Calculated properties

| formula | symmetry | functional | remark | result |
|---|---|---|---|---|
| potassium azide | R-3m | PET-OMAD-S (machine-learned potential) | - | volume of the unit cell (hexagonal axes, Z = 3) 243.2 Å³; volume per atom 20.26 Å³ |
| C4 Ta1 Ti4 | C2/m | DFT-r2SCAN | - | volume of the unit cell 207.4 Å³; number of atoms in the cell 18; volume per atom 11.52 Å³ |
| beta-germanium disulphide | - | r2SCAN+D4 | - | volume of the unit cell (Z = 16) 1255 Å³; volume per atom 26.15 Å³ |
| C1 F2 N2 Sr2 | P-3m1 | optPBE-vdW | - | volume of the unit cell 120.9 Å³; number of atoms in the cell 7 |
| Al1 Ga2 In1 O6 | Cm | MACE-MPA-0+D3(BJ) (machine-learned potential) | - | volume of the unit cell (20 atoms) 224.2 Å³ |
| Na2Te | Fm-3m | rVV10 | - | volume of the unit cell 388.8 Å³; number of atoms in the cell 12 |
| Ta3Si5 | P4/mmm | PET-OMat-S (machine-learned potential) | - | volume of the unit cell (Z = 1) 122.1 Å³ |
| Mg3GeO5 | R-3m | DFT-r2SCAN | - | volume of the unit cell (hexagonal axes) 2147 Å³; number of formula units Z 24 |
| Cu4 Mg1 Ti1 | Cmmm | PET-OMAD-S (machine-learned potential) | - | volume of the unit cell 157.4 Å³; number of formula units Z 2 |
| ilmenite-type ZnSnO3 | R-3 | rigid-ion Morse (force field) | - | volume of the unit cell (hexagonal axes) 336.6 Å³; number of formula units Z 6 |
| rubidium(I) oxide | Pnma | r2SCAN+rVV10 | - | volume of the unit cell 275.5 Å³; number of formula units Z 4 |
| Cu1 F6 Sn1 | P-1 | DFT-r2SCAN | - | volume of the unit cell 105.0 Å³; number of formula units Z 1; volume per atom 13.12 Å³ |
| B2 Pt3 Y1 | P6/mmm | DFT-HSE06 | - | volume of the unit cell (6 atoms) 83.80 Å³; volume per atom 13.97 Å³ |
| C1 P1 V2 | P4/mmm | DFT-PBE | - | volume of the unit cell (Z = 1) 46.07 Å³; volume per atom 11.52 Å³ |
| TlZnF3 | Pm-3m | r2SCAN+rVV10 | - | volume of the unit cell 68.85 Å³; number of formula units Z 1; volume per atom 13.77 Å³ |
| Ag1 Au4 Pd1 | P-6m2 | DFT-PBE | - | volume of the unit cell (6 atoms) 106.6 Å³ |
| C3 Mo2 Sc2 | C2/m | DFT-r2SCAN | - | volume of the unit cell (14 atoms) 182.1 Å³; volume per atom 13.01 Å³ |
| Ni5 Si3 U1 | P4/mmm | PET-OMat-S (machine-learned potential) | - | volume of the unit cell (Z = 1) 117.3 Å³; volume per atom 13.03 Å³ |
| S2 Se1 Sn4 Te1 | Pmmm | SevenNet-0 (machine-learned potential) | - | volume of the unit cell 221.2 Å³; number of atoms in the cell 8 |
| Ge2 Hf1 N4 | P-3m1 | DFT-r2SCAN | - | volume of the unit cell (7 atoms) 84.91 Å³ |
| Ba2CrP2 | Ibam | DFT-r2SCAN | - | volume of the unit cell (20 atoms) 573.4 Å³ |
| Pr1 Tb3 | P6_3/mmc | DFT-r2SCAN | - | volume of the unit cell 272.2 Å³; number of atoms in the cell 8 |
| Co4 Nb8 Sb3 Sn1 | Cm | DFT-PBEsol | - | volume of the unit cell (32 atoms) 548.5 Å³; volume per atom 17.14 Å³ |
| C8H14F3PS | P-1 | r2SCAN+rVV10 | - | volume of the unit cell 517.3 Å³; number of formula units Z 2; volume per atom 9.580 Å³ |
| La1 Ni1 P2 Rh1 | P4/nmm | r2SCAN+rVV10 | - | volume of the unit cell 158.9 Å³; number of formula units Z 2 |
| Al1 As1 Cd1 Se1 | Pca2_1 | DFT-r2SCAN | - | volume of the unit cell 407.0 Å³; number of formula units Z 4 |
| Ag1 La1 O4 Ru1 | Pmc2_1 | r2SCAN+U | - | volume of the unit cell 205.7 Å³; number of formula units Z 2 |
| WC-type molybdenum mononitride | P-6m2 | DFT (LDA) | - | volume of the unit cell 19.65 Å³; number of atoms in the cell 2 |
| Cr2 Cs2 In2 O7 | P-31m | PBE+U | - | volume of the unit cell (Z = 1) 197.9 Å³; volume per atom 15.22 Å³ |
| gold monoselenide | P2_1/c | r2SCAN+D4 | - | volume of the unit cell (8 atoms) 180.8 Å³ |
| Ni4 O5 Zn1 | Immm | PET-OMat-S (machine-learned potential) | not the ground state | volume of the unit cell (20 atoms) 191.6 Å³; volume per atom 9.582 Å³ |
| Ni2 Sb1 Y1 | P6_3/mmc | MS0 | - | volume of the unit cell 138.1 Å³; number of formula units Z 2 |